DFT results

ordered NiAl1.5In0.5 (Pn-3m)
functional: MACE-MPA-0 (machine-learned potential)
unit cell volume: 197.7 Å³
number of atoms in the cell: 12
volume per atom: 16.48 Å³

zirconium monosilicide (F-43m)
functional: WC
unit cell volume: 217.8 Å³
number of atoms in the cell: 8

BiGa7Al24N32 (Cm)
functional: r2SCANh
unit cell volume (Z = 2): 1382 Å³

orthorhombic BaZn2As2
functional: DFT (r2SCAN)
unit cell volume (Z = 4): 465.8 Å³

Sr2TeSeS2 (Pm)
functional: r2SCAN+D3(BJ)
unit cell volume: 168.7 Å³
number of formula units Z: 1

chalcopyrite zinc germanium phosphide (I-42d)
functional: DFT (r2SCAN)
unit cell volume (Z = 4): 318.2 Å³
volume per atom: 19.89 Å³

TiSiC2 (P3m1)
functional: DFT (PBE)
unit cell volume: 142.0 Å³
number of formula units Z: 3
volume per atom: 11.83 Å³

TiZn2 (P63/mmc)
functional: DFT (r2SCAN)
unit cell volume (12 atoms): 177.8 Å³

NaSr2LaTe4 (P2/m)
functional: DFT (r2SCAN)
unit cell volume: 288.9 Å³
number of formula units Z: 1

PdPt2Pb7 (Fmm2)
functional: DFT (PBEsol)
unit cell volume (Z = 8): 1975 Å³
volume per atom: 24.69 Å³

beta-DyAl3
functional: DFT (r2SCAN)
unit cell volume (hexagonal axes, 60 atoms): 1143 Å³
volume per atom: 19.05 Å³

beta-Ga2O3 (C2/m)
functional: r2SCAN+D4
unit cell volume: 208.2 Å³
number of formula units Z: 4

SrPbTi2O6 (P4/mmm)
functional: DFT (PBE)
unit cell volume (Z = 1): 123.4 Å³

titanium orthosilicate (F-43m)
functional: DFT (r2SCAN)
unit cell volume (Z = 4): 495.6 Å³

Mg2Pb3S4Se (R3m)
functional: DFT (r2SCAN)
unit cell volume (hexagonal axes, 30 atoms): 900.0 Å³

Sr2SbNbO6 (Pmm2)
functional: PW91
unit cell volume (Z = 1): 169.5 Å³
volume per atom: 16.95 Å³

BaCaZn4O6 (C2/m)
functional: rigid-ion Morse (force field)
unit cell volume: 292.1 Å³
number of atoms in the cell: 24

ZnBe2MoN4 (Pc)
functional: r2SCAN+rVV10
unit cell volume (Z = 2): 156.0 Å³
volume per atom: 9.750 Å³

Sn2GeO4 (Pc)
functional: r2SCAN+rVV10
unit cell volume (Z = 2): 212.5 Å³

Mn2RuGa (P4/mmm)
functional: DFT (r2SCAN)
unit cell volume: 54.97 Å³
number of atoms in the cell: 4
volume per atom: 13.74 Å³

ScZr2Al (I4/mmm)
functional: DFT (PBEsol)
unit cell volume: 162.9 Å³
number of formula units Z: 2

Co2Ni2GeSi3 (Pm)
functional: PET-OMat-S (machine-learned potential)
unit cell volume: 98.46 Å³
number of atoms in the cell: 8

HgI (I4/mmm)
functional: rev-vdW-DF2
unit cell volume (8 atoms): 288.0 Å³
volume per atom: 36.00 Å³

Rh2PtGa3 (P-3m1)
functional: DFT (r2SCAN)
unit cell volume: 167.8 Å³
number of formula units Z: 2

TiO2 (Pbcn)
functional: hybrid DFT (HSE06)
unit cell volume (Z = 8): 244.6 Å³

CaH4O2BrCl (Cm)
functional: WC
unit cell volume: 315.6 Å³
number of formula units Z: 2

NdPS4 (I41/acd)
functional: DFT (r2SCAN)
unit cell volume (96 atoms): 2334 Å³

Rh3AgCu2Al2 (Pmmm)
functional: DFT (PBEsol)
unit cell volume: 105.7 Å³
number of atoms in the cell: 8
volume per atom: 13.22 Å³

GaTi7O16 (Immm)
functional: r2SCANh
unit cell volume (Z = 2): 494.4 Å³
volume per atom: 10.30 Å³

ZrNi3B (Pm-3m)
functional: GAM
unit cell volume (Z = 1): 60.13 Å³
volume per atom: 12.03 Å³

Zn2SeTe (P3m1)
functional: PW91
unit cell volume: 105.8 Å³
number of atoms in the cell: 4

CuMnO3 (Cmc21)
functional: DFT (r2SCAN)
unit cell volume (Z = 4): 188.6 Å³